CeIBr3 [C2/m]
functional: r²SCAN+rVV10
electron mass within layers: 44 m_e
electron density of states mass: 40 m_e
effective density of conduction states at 300 K: 6.5e+21 per cm³
distance to the next conduction band: 0.00 eV
hole mass: 6.0 m_e
hole mass within layers: 5.8 m_e

RuAg2BaBr8 [P-1]
functional: r²SCAN+rVV10
electron mass within layers: 12 m_e
electron density of states mass: 8.0 m_e
effective density of conduction states at 300 K: 5.7e+20 per cm³
distance to the next conduction band of its spin: 0.00 eV
hole mass: 2.8 m_e
hole mass within layers: 2.9 m_e